orthorhombic GaAlNAs (P2221), neutral Va_As, 32-atom cell, from the pure elements; r2SCAN; formation energy: 0.13 eV
orthorhombic Ba3Sn5 (Cmcm); r2SCAN; interband ε2 (0.5 eV): 22; interband ε2 (0.75 eV): 21; interband ε2 (1 eV): 17; interband ε2 (1.25 eV): 18; interband ε2 (1.5 eV): 13; interband ε2 (2 eV): 19
rhombohedral Cu3VTeS3 (R3m); r²SCAN shifted to the HSE06 gap; refractive index at long wavelengths: 2.85; electronic permittivity: 8.13; refractive index at 589 nm: 3.59; birefringence at long wavelengths: 0.119; birefringence at 589 nm: 0.261; onset of direct absorption at 1 per μm: 2.16 eV
Mo3Fe3C (Fd-3m); r2SCAN; density: 8.87 g/cm³; energy above competing phases: 59 meV/atom; cohesive energy: 5.50 eV/atom; states at Fermi level: 0.79 per eV per atom
rhombohedral Sc3O (R-3c); HSE06; theoretical band gap: 0.00 eV
cubic BaRu4P12 (Im-3); r²SCAN, from the Fermi surface; mean plasma frequency: 1.73 eV
cubic InSb(100) deposited on rhombohedral AgInO2(01-12); r²SCAN+rVV10 with HSE06 band edges; valence offset (film less substrate): 1.75 eV; conduction offset (film less substrate): 0.220 eV
hexagonal InGaO3, +1.12% shear strain between [11-20] and [0001]; GW (G0W0 from r²SCAN); theoretical band gap: 3.35 eV; vs expt.: unstrained InGaO3 (β-Ga2O3 type, C2/m): band gap = 3.3 eV (approximate)
SrNi2IrGa4 (R-3m); r2SCAN; field gradient Vzz (Sr): -0.04 ×10²¹ V/m²; field gradient Vzz (Ni): -1.34 ×10²¹ V/m²; field gradient's asymmetry (Ni): 0.00
tetragonal InGa2Sn2 (P4/mbm); r2SCAN; nearest neighbours (Ga–Sn): 2.98 Å; nearest neighbours (In–Sn): 3.22 Å
LiCaBr3Cl2 (Ima2); HSEsol; formation energy: -1.55 eV per atom
monoclinic CsCrP2OS6 (C2); r²SCAN+rVV10 shifted to the HSE06 gap; theoretical onset above band gap: 0.02 eV; onset of direct absorption at 10 per μm: 2.28 eV; direct absorption at 589 nm: 0.94 per μm; efficiency of an ideal solar cell 0.5 μm thick by direct absorption: 28.7 %